{"compound": "Mg8TaO3(SO4)7F", "space_group": "Cm, monoclinic", "method": "r2SCAN0", "unit cell volume (Z = 2) [Å³]": 1079}
{"compound": "Ni3Au2AgBi2", "space_group": "Amm2, orthorhombic", "method": "PET-OMat-S (machine-learned potential)", "unit cell volume [Å³]": 294.1, "number of atoms in the cell": 16, "volume per atom [Å³]": 18.38}
{"compound": "Y2AuCu", "space_group": "Fm-3m, cubic", "method": "SCAN+rVV10", "unit cell volume [Å³]": 343.5, "number of formula units Z": 4}
{"compound": "VCo3N", "space_group": "Pm-3m, cubic", "method": "GGA-PBEsol", "unit cell volume (Z = 1) [Å³]": 50.64}
{"compound": "L10 CrPt", "method": "HSE06", "unit cell volume (2 atoms) [Å³]": 29.80}
{"compound": "BaSc2TiO6", "space_group": "R32", "method": "GGA-PBEsol", "unit cell volume (hexagonal axes, 30 atoms) [Å³]": 392.5}
{"compound": "MgTe (magnesium telluride)", "space_group": "R3m, rhombohedral", "method": "PBEsol+D3(BJ)", "unit cell volume (hexagonal axes) [Å³]": 582.9, "number of atoms in the cell": 18}
{"compound": "GaAl3PSb3", "space_group": "R3m, rhombohedral", "method": "PET-OMAD-S (machine-learned potential)", "unit cell volume (hexagonal axes) [Å³]": 643.0, "number of formula units Z": 3}
{"compound": "Hf4GaC2", "space_group": "R-3m, rhombohedral", "method": "r²SCAN", "unit cell volume (hexagonal axes, Z = 6) [Å³]": 683.3}
{"compound": "In", "space_group": "I41/amd", "method": "PET-OMat-S (machine-learned potential)", "unit cell volume (4 atoms) [Å³]": 114.3, "volume per atom [Å³]": 28.59}
{"compound": "LaPdGe2", "space_group": "Cmcm, orthorhombic", "method": "r²SCAN", "unit cell volume [Å³]": 338.7, "number of atoms in the cell": 16}
{"compound": "NiPt2Ag3Bi6", "space_group": "R-3, rhombohedral", "method": "r2SCAN+rVV10", "unit cell volume (hexagonal axes, 36 atoms) [Å³]": 845.5}